DFT results

r²SCAN+D3(BJ) predicts that MgRh5 (P-62m, no. 189) (+2% (0001) biaxial strain, out-of-plane dimension fixed) has an electronic density of states near the Fermi level (within about 0.2 eV) of 1.188 states/eV per atom, an E_strain of 16.92 meV per atom and an avg. in-plane stress (+ = tension) of 9.075 GPa.
DFT (r2SCAN) predicts that BaAuGaGe2 (I-4m2, no. 119) has a dNN(Ge–Ge) of 2.59 Å, a nearest-neighbour bond length d(Au–Ge) of 2.68 Å, a nearest-neighbour bond length d(Ga–Ge) of 2.68 Å and a nearest-neighbour bond length d(Ba–Au) of 3.51 Å.
DFT (r2SCAN) gives Sc2ZnP (Amm2, no. 38) an ε1 at 633 nm of 3.8 and an imaginary part of the dielectric constant at a wavelength of 633 nm of 8.9.
r²SCAN+rVV10 gives Ag3Ga3SiSe8 (P-4, no. 81) a density of states effective mass for electrons of 0.16 m_0, an effective density of states for electrons at T = 300 K of 1.6e+18 per cm³, a gap to the next-higher conduction band of 1.10 eV, an effective mass of holes of 1.3 m_0, a m*_DOS,h of 4.9 m_0 and a 300 K effective density of valence-band states NV of 2.7e+20 per cm³.